DFT results

rev-vdW-DF2 gives stannite Cu2CdSnSe4 a cell volume (Z = 2) of 398.4 Å³ and a volume per atom of 24.90 Å³.
r2SCAN gives Li2SrGeSe4 (I-42m) a unit-cell volume (Z = 2) of 388.5 Å³.
PBE+U predicts that orthorhombic Sr3CoSb2O9 (Immm, #71) has a conventional cell volume (60 atoms) of 798.0 Å³.
CHGNet 0.3.0 (machine-learned potential) predicts that CuAl2O4 spinel has a unit cell volume of 542.0 Å³, a number of atoms in the cell of 56 and a volume per atom of 9.679 Å³.
PET-OMat-S (machine-learned potential) gives Ti3Ga (Cmcm) a volume of the conventional unit cell of 262.0 Å³ and a number of formula units Z of 4.
r2SCAN+rVV10 gives orthorhombic Co3Ga2Ge2 (Immm, #71) a unit cell volume of 180.0 Å³, a number of formula units Z of 2 and a volume per atom of 12.86 Å³.
PBE predicts that rhombohedral In4AlP3As2 (R3m, #160) has a unit cell volume (hexagonal axes, 30 atoms) of 799.7 Å³.
LDA gives Pb2CdS3 (Cmcm) a volume of the unit cell (Z = 4) of 551.4 Å³.
r2SCAN predicts that L12 Pt3Sn (Pm-3m, #221) has a volume of the conventional unit cell of 65.43 Å³ and a number of atoms in the cell of 4.
PBEsol gives BiSe (Fm-3m) a unit cell volume (8 atoms) of 222.7 Å³.
HSE06 gives tetragonal Sr2OTe (P4/nmm, #129) a volume of the unit cell of 251.1 Å³ and a number of formula units Z of 2.
PBEsol gives monoclinic LuO2 (C2/m, #12) a cell volume V (12 atoms) of 143.4 Å³.
r2SCAN gives trigonal Al2Ga2N3As (P3m1, #156) a cell volume V (8 atoms) of 107.3 Å³.
rSCAN predicts that cubic FeGaPb (F-43m, #216) (remark: not the ground state) has a unit cell volume (12 atoms) of 244.5 Å³.
PBE+D3(BJ) gives monoclinic Ga2Sb2SeTe5 (Pm, #6) a conventional cell volume of 276.2 Å³, a number of formula units Z of 1 and a volume per atom of 27.62 Å³.
PBEsol gives rhombohedral Pd3In (R-3m, #166) a cell volume (hexagonal axes) of 187.7 Å³ and a number of formula units Z of 3.
MACE-MPA-0 (machine-learned potential) gives orthorhombic La2BiSb2 (Immm, #71) a cell volume V of 324.1 Å³ and a number of atoms in the cell of 10.
BEEF-vdW predicts that cubic RhRuAl2 (Fm-3m, #225) has a conventional cell volume of 216.9 Å³ and a number of formula units Z of 4.
PBEsol predicts that rhombohedral Cr6PAs5 (R32, #155) has a volume of the unit cell (hexagonal axes, Z = 3) of 538.7 Å³.
MS2 gives rhombohedral CaCuZnAl (R3m, #160) a conventional cell volume (hexagonal axes) of 239.4 Å³, a number of atoms in the cell of 12 and a volume per atom of 19.95 Å³.
r2SCAN gives Ga2Si2O7 (P21/c) a unit cell volume (Z = 2) of 241.3 Å³.
BLYP gives orthorhombic NaAs (P212121, #19) a unit cell volume of 421.3 Å³ and a number of atoms in the cell of 16.
non-SCC DFTB (tight binding) predicts that hexagonal SiO2 (P6222, #180) has a unit cell volume (Z = 3) of 117.2 Å³.
r2SCAN+SOC predicts that orthorhombic Ba2Ag2In (Immm, #71) has a volume of the conventional unit cell of 315.4 Å³, a number of atoms in the cell of 10 and a volume per atom of 31.54 Å³.
HSE06 gives MgSn2Bi2 (R-3m) a conventional cell volume (hexagonal axes) of 448.3 Å³ and a number of atoms in the cell of 15.
PET-OMat-S (machine-learned potential) predicts that orthorhombic ScInN2 (Amm2, #38) has a cell volume V of 295.4 Å³ and a number of formula units Z of 6.
PET-OMAD-S (machine-learned potential) gives MgCd3S2Se2 (Cm) a unit cell volume (16 atoms) of 413.6 Å³.
PBEsol predicts that cubic FeCoPd2 (Fm-3m, #225) has a conventional cell volume (Z = 4) of 210.3 Å³.
PET-OMat-S (machine-learned potential) predicts that tetragonal NaPd3 (I4/mmm, #139) has a unit cell volume of 129.8 Å³ and a number of formula units Z of 2.
r2SCAN+rVV10 gives rhombohedral Cu2PtCl6 (R-3, #148) a unit cell volume (hexagonal axes, Z = 3) of 564.3 Å³.
PBE gives rhombohedral Ti3Cr2Al2C3 (R-3m, #166) a volume of the unit cell (hexagonal axes, Z = 3) of 363.3 Å³.
PET-OMAD-S (machine-learned potential) predicts that orthorhombic Ca2SnSb (Amm2, #38) has a volume of the conventional unit cell of 230.0 Å³ and a number of formula units Z of 2.